Computed values

compound; functional; unit-cell volume [Å³]; number of formula units Z; volume per atom [Å³]
Mn5Si3-type Zr5Si3; DFT-PBE; 309.1; 2; 19.32